Simulation summary

Crystal  Space group  Theory  Remark  Result
CdAlSbS  Pmn21  G0W0 with the Wannier-Mott model (from r²SCAN)  with the binding by the Wannier-Mott model  theoretical optical gap by G0W0 and the Bethe-Salpeter equation 1.60 eV; energy of the lowest direct exciton by G0W0 and the Bethe-Salpeter equation 1.63 eV
Na3SbO  Cmc21  G0W0 with the Bethe-Salpeter equation (from r²SCAN)  estimated for the indirect exciton, with the direct one at 1.81 eV  theoretical optical gap by G0W0 and the Bethe-Salpeter equation 1.75 eV